DFT results

Ti$_{2}$Hf$_{2}$C$_{3}$N (space group R3m) by GGA-PBE => unit-cell volume (hexagonal axes, Z = 3) 269.8 Å³
TlAg2MnS4 (space group I-42m) by r²SCAN => unit cell volume 372.0 Å³, number of atoms in the cell 16
Cd$_{4}$I$_{5}$Br$_{3}$ (space group Pm) by HSE06+D3 => unit cell volume (12 atoms) 416.1 Å³
Al$_{8}$NiTa$_{2}$Ti (space group Pmm2) by r²SCAN => volume of the conventional unit cell 181.9 Å³, number of formula units Z 1, volume per atom 15.16 Å³
WCo4Ga3 (space group P4/mmm) by WC => unit cell volume (Z = 1) 95.30 Å³, volume per atom 11.91 Å³
AlBe$_{2}$AgTe$_{4}$ (space group I$\bar{4}$2m) by r²SCAN+rVV10 => conventional cell volume 418.6 Å³, number of atoms in the cell 16
Ag$_{4}$TeSe (space group P4mm) by LDA => volume of the unit cell 137.7 Å³, number of atoms in the cell 6, volume per atom 22.96 Å³
B4 magnesium oxide by rigid-ion Morse (force field) => unit cell volume 48.24 Å³, number of formula units Z 2, volume per atom 12.06 Å³